With r²SCAN with HSE06 band edges, we obtain for carbon incorporated on the germanium sublattice in Ca₃Ge₄ (P6₃/m) (site 2d at 2/3 1/3 0.25, in the growth that favours it most) a formation energy at the VBM for charge state 0 of 2.30 eV and a formation energy at the VBM for charge state -2 of 3.94 eV.
Calculations on antisite aluminum on the scandium sublattice in AlScTeO₆ (P3̄1c) (in the growth that favours it most) with r²SCAN with HSE06 band edges (remark: further charges may be stable) yield a formation energy at the VBM for charge state +2 of 1.32 eV, a formation energy at the VBM for charge state +1 of 0.43 eV and a formation energy at the VBM for charge state 0 of 1.43 eV.
Calculations on nickel incorporated on the copper sublattice in CuBaSeF (P4/nmm) (in the growth that favours it most) with r²SCAN with HSE06 band edges yield a formation energy at the VBM for charge state +1 of -0.15 eV, a formation energy at the VBM for charge state 0 of 0.63 eV and a formation energy at the VBM for charge state -1 of 2.14 eV.
Calculations on S vacancy in Ba6Te3SeS2 (C2/m) (in the growth that favours it most) with r²SCAN+rVV10 with HSE06 band edges (remark: further charges may be stable) yield a formation energy at the VBM for charge state +2 of -3.04 eV, a formation energy at the VBM for charge state +1 of -1.99 eV and a formation energy at the VBM for charge state 0 of 0.27 eV.
Calculations on C on O's site in β-V2O5 (P21/m) (site 2e at 0.68 0.25 0.0, in equilibrium with the phases into which the crystal would decompose) with r²SCAN+rVV10 with HSE06 band edges yield a formation energy at the VBM for charge state +4 of -3.12 eV and a formation energy at the VBM for charge state +3 of -2.25 eV.
With r²SCAN with HSE06 band edges, we obtain for lithium incorporated on the zinc sublattice in AlZn₂CuS₄ (I4̄2m) (in the growth that favours it most) (remark: further charges may be stable) a formation energy at the VBM for charge state 0 of 0.82 eV and a formation energy at the VBM for charge state -1 of 1.36 eV.
With r²SCAN with HSE06 band edges, we obtain for silicon incorporated on the boron sublattice in takedaite (Ca₃B₂O₆) (in the growth that favours it most) a formation energy at the VBM for charge state +1 of -1.24 eV, a formation energy at the VBM for charge state 0 of 2.19 eV and a formation energy at the VBM for charge state -1 of 5.95 eV.
With r²SCAN+rVV10 with HSE06 band edges, we obtain for a barium vacancy in BaTe₃ (P4̄2₁m) (in the growth that favours it most) a formation energy at the VBM for charge state -2 of 2.37 eV.
With r²SCAN+rVV10 with HSE06 band edges, we obtain for interstitial Se in rock-salt CaSe (Fm-3m) (in the growth that favours it most) a formation energy at the VBM for charge state +2 of 2.05 eV, a formation energy at the VBM for charge state +1 of 1.90 eV, a formation energy at the VBM for charge state 0 of 2.21 eV, a formation energy at the VBM for charge state -1 of 5.67 eV and a formation energy at the VBM for charge state -2 of 8.55 eV.
With r²SCAN with HSE06 band edges, we obtain for interstitial F in rutile ZnF2 (P42/mnm) (in the growth that favours it most) a formation energy at the VBM for charge state 0 of 2.27 eV and a formation energy at the VBM for charge state -1 of 4.13 eV.
With r²SCAN with HSE06 band edges, we obtain for a bismuth vacancy in WBi₂O₆ (Aea2) (in the growth that favours it most) (remark: By its imaginary polar vibration the perfect crystal would distort at 0 K, and these numbers are for the undistorted form) a formation energy at the VBM for charge state +3 of 2.22 eV, a formation energy at the VBM for charge state +2 of 2.27 eV, a formation energy at the VBM for charge state +1 of 3.40 eV and a formation energy at the VBM for charge state -3 of 8.09 eV.
Calculations on aluminum incorporated on the carbon sublattice in 21R-SiC (site 3a at 0 0 0.27, in the growth that favours it most) with r²SCAN with HSE06 band edges (remark: further charges may be stable) yield a formation energy at the VBM for charge state +3 of 4.12 eV, a formation energy at the VBM for charge state +2 of 4.97 eV, a formation energy at the VBM for charge state +1 of 5.83 eV, a formation energy at the VBM for charge state 0 of 7.33 eV and a formation energy at the VBM for charge state -1 of 9.69 eV.
With r²SCAN with HSE06 band edges, we obtain for Si on Al's site in Al2GeSe (I-42d) (in the growth that favours it most) (remark: further charges may be stable) a formation energy at the VBM for charge state +1 of 0.41 eV and a formation energy at the VBM for charge state -1 of 3.76 eV.
Calculations on N on W's site in ScWN3 (P21/m) (in equilibrium with the phases into which the crystal would decompose) with r²SCAN with HSE06 band edges yield a formation energy at the VBM for charge state +3 of 1.84 eV, a formation energy at the VBM for charge state +2 of 2.88 eV, a formation energy at the VBM for charge state 0 of 4.17 eV and a formation energy at the VBM for charge state -1 of 5.03 eV.
With r²SCAN with HSE06 band edges, we obtain for titanium incorporated on the aluminum sublattice in Al₂Se₃ (Cc) (site 4a at 0 0.07 0, in the growth that favours it most) a formation energy at the VBM for charge state +1 of -0.03 eV, a formation energy at the VBM for charge state 0 of 0.75 eV, a formation energy at the VBM for charge state -1 of 2.92 eV, a formation energy at the VBM for charge state -2 of 6.45 eV and a formation energy at the VBM for charge state -3 of 9.38 eV.
Calculations on interstitial Ca in Ca5Ge3O11 (P-1) (in the growth that favours it most) with r²SCAN with HSE06 band edges (remark: further charges may be stable) yield a formation energy at the VBM for charge state +2 of -2.45 eV, a formation energy at the VBM for charge state +1 of 1.81 eV and a formation energy at the VBM for charge state 0 of 4.85 eV.
Calculations on lead incorporated on the bismuth sublattice in α-Bi₂O₃ (P2₁/c) (site 4e at 0.02 0.18 0.36, in the growth that favours it most) with r²SCAN with HSE06 band edges yield a formation energy at the VBM for charge state 0 of 1.07 eV and a formation energy at the VBM for charge state -1 of 1.77 eV.
With r²SCAN with HSE06 band edges, we obtain for sulfur incorporated on the oxygen sublattice in tetragonal perovskite TiBaO₃ (site 1b at 0.5 0.5 0.04, in the growth that favours it most) (remark: By its imaginary polar vibration the perfect crystal would distort at 0 K, and these numbers are for the undistorted form) a formation energy at the VBM for charge state 0 of 2.46 eV.
With r²SCAN+rVV10 with HSE06 band edges, we obtain for fluorine incorporated on the sulfur sublattice in ordered Hg₀.₇₅Cd₀.₂₅S (I4̄2m) (in the growth that favours it most) a formation energy at the VBM for charge state +1 of 0.06 eV, a formation energy at the VBM for charge state 0 of 0.88 eV and a formation energy at the VBM for charge state -1 of 2.32 eV.
Calculations on Sc on Hf's site in HfS2 (Fd-3m) (in the growth that favours it most) with r²SCAN with HSE06 band edges (remark: further charges may be stable) yield a formation energy at the VBM for charge state +1 of 1.14 eV and a formation energy at the VBM for charge state -1 of 1.25 eV.
Calculations on lithium incorporated on the magnesium sublattice in wurtz-stannite MgCu₂SiSe₄ (in the growth that favours it most) with r²SCAN with HSE06 band edges yield a formation energy at the VBM for charge state 0 of 0.63 eV and a formation energy at the VBM for charge state -1 of 0.74 eV.
Calculations on a cadmium self-interstitial in Cd₂HgTe₃ (Cmc2₁) (in the growth that favours it most) with r²SCAN+rVV10 with HSE06 band edges (remark: further charges may be stable) yield a formation energy at the VBM for charge state +1 of 0.79 eV.
With r²SCAN with HSE06 band edges, we obtain for erbium incorporated on the calcium sublattice in Hf₂Al₂Ca₂O₉ (Pbcn) (in the growth that favours it most) a formation energy at the VBM for charge state +1 of -4.25 eV, a formation energy at the VBM for charge state 0 of 1.75 eV and a formation energy at the VBM for charge state -1 of 7.81 eV.
Calculations on cerium incorporated on the zirconium sublattice in ZrMg₄N₄ (P1̄) (in the growth that favours it most) with r²SCAN with HSE06 band edges yield a formation energy at the VBM for charge state +3 of -0.94 eV, a formation energy at the VBM for charge state +1 of -0.47 eV, a formation energy at the VBM for charge state 0 of 0.30 eV and a formation energy at the VBM for charge state -1 of 2.99 eV.
With r²SCAN with HSE06 band edges, we obtain for nitrogen incorporated on the sulfur sublattice in Hg₂AgBS₄ (Pmn2₁) (site 2a at 0 0.08 0.61, in the growth that favours it most) a formation energy at the VBM for charge state -1 of 4.52 eV.
With r²SCAN+rVV10 with HSE06 band edges, we obtain for lithium incorporated on the zinc sublattice in ordered Cd₀.₅Zn₀.₅Te (Cm) (site 2a at 0.49 0 0.49, in the growth that favours it most) a formation energy at the VBM for charge state +1 of 1.29 eV, a formation energy at the VBM for charge state 0 of 0.81 eV and a formation energy at the VBM for charge state -1 of 0.85 eV.
Calculations on a silver self-interstitial in Ag₂BaS₂ (P3̄m1) (in the growth that favours it most) with r²SCAN with HSE06 band edges yield a formation energy at the VBM for charge state +1 of -0.44 eV, a formation energy at the VBM for charge state 0 of 1.52 eV and a formation energy at the VBM for charge state -1 of 3.84 eV.
Calculations on hydrogen at an interstitial site in Ca₄CN₄ (Pnma) (in the growth that favours it most) with r²SCAN with HSE06 band edges yield a formation energy at the VBM for charge state +1 of -1.01 eV and a formation energy at the VBM for charge state -1 of 2.71 eV.
With r²SCAN with HSE06 band edges, we obtain for a holmium self-interstitial in Ho₃PrS₆ (P2₁/m) (in the growth that favours it most) (remark: further charges may be stable) a formation energy at the VBM for charge state +3 of -2.78 eV.
Calculations on antimony incorporated on the selenium sublattice in CsAs₂Se₃ (Pnma) (site 4c at 0.09 0.25 0.59, in the growth that favours it most) with r²SCAN+rVV10 with HSE06 band edges yield a formation energy at the VBM for charge state +3 of 0.80 eV, a formation energy at the VBM for charge state +2 of 0.60 eV, a formation energy at the VBM for charge state +1 of 1.00 eV, a formation energy at the VBM for charge state 0 of 1.79 eV and a formation energy at the VBM for charge state -1 of 2.63 eV.
With r²SCAN with HSE06 band edges, we obtain for an oxygen self-interstitial in baddeleyite (ZrO₂) (in the growth that favours it most) a formation energy at the VBM for charge state +2 of 0.80 eV, a formation energy at the VBM for charge state +1 of 1.63 eV, a formation energy at the VBM for charge state -1 of 5.27 eV and a formation energy at the VBM for charge state -2 of 7.29 eV.
With r²SCAN with HSE06 band edges, we obtain for nitrogen incorporated on the oxygen sublattice in GaInO₃ II (site 2b at 0 0 0.25, in the growth that favours it most) a formation energy at the VBM for charge state 0 of 2.07 eV and a formation energy at the VBM for charge state -1 of 4.84 eV.